First-principles data

We ran GGA-PBE on PbF2 (space group C2/m) and found that its ρ is 7.87 g cm⁻³, its decomposition energy ΔEd (compound minus competing phases) is 96 meV atom⁻¹ and its atomization energy per atom is 4.03 eV per atom. When PbF2 (phase not stated) is measured, the density is 8.24 g/cm³ (298 K) and the cohesive energy is 3.51 eV per atom (heats of formation).

We ran r²SCAN on ordered Sr0.5Ca0.5Al2 (space group F-43m) and found that its formation enthalpy is -0.31 eV per atom.

We ran PBE+D3(BJ) on a free-standing 2D crystal of α-gallium telluride (2L) and found that its cleavage energy is 0.35 J m⁻².

When W2NCl8 (space group P-1) is calculated with r2SCAN+U+rVV10, the formation enthalpy is -0.88 eV per atom.